[PBEsol] CuAuCs₂O₄ (space group Amm2, No. 38): unit cell volume (Z = 2) = 365.7 Å³, volume per atom = 22.86 Å³